First-principles data

We ran r²SCAN+rVV10 on monoclinic lead telluride (Cm) and found that its Te 5p-band center vs. VBM (occupied states) is -1.91 eV.
When hexagonal Y3AsTe3 (P63/m) is calculated with r²SCAN+rVV10, the Te 5s-band center vs. VBM (occupied states) is -10.82 eV, the Te 5p electron count per atom (filled states) is 4.6 and the Te 5p-band center vs. VBM (occupied states) is -2.36 eV.